First-principles data

Al6Se5S (Cm) by MACE-MPA-0+D3(BJ) (machine-learned potential) => cell volume (Z = 2) 582.1 Å³, volume per atom 24.25 Å³
Sc3AlN (Cmmm) by HSE => cell volume (Z = 4) 345.0 Å³
Ni6GaTe2 (I4mm) by r²SCAN => cell volume 259.0 Å³, number of atoms in the cell 18, volume per atom 14.39 Å³
GeSiO4 (Fdd2) by vdW-DF-cx => cell volume 727.1 Å³, number of formula units Z 8
La2MoO6 (I-42m) by r²SCAN => cell volume (18 atoms) 298.1 Å³
Li4CuNBr2 (Immm) by PET-OMAD-S (machine-learned potential) => cell volume (Z = 2) 271.4 Å³
GdHfOs2 (Fm-3m) by r²SCAN => cell volume 294.2 Å³, number of atoms in the cell 16
MnNi5In4 (P4/mmm) by PET-OMat-S (machine-learned potential) => cell volume (Z = 1) 149.2 Å³, volume per atom 14.92 Å³
Mn3Co2Ge5 (Pmmm) by r²SCAN => cell volume 143.4 Å³, number of atoms in the cell 10, volume per atom 14.34 Å³
NaAgO2 (C2/c) by SevenNet-l3i5+D3(BJ) (machine-learned potential) => cell volume (Z = 4) 241.0 Å³
ScInZnSe3 (Cmcm) by OFR2 => cell volume 570.8 Å³, number of formula units Z 4
TiMoVN3 (Imm2) by GGA-PBEsol => cell volume (12 atoms) 110.8 Å³